Calculated properties

| formula | space group | functional | incompressibility [GPa] |
|---|---|---|---|
| LiLuTeS | R3m | r2SCAN | 43 |